Simulation summary

crystal	symmetry	method	volume of the unit cell [Å³]	number of formula units Z	volume per atom [Å³]
tetragonal InScCu₂O₂Te₂	P4mm, no. 99	HSE06	142.3	1	17.79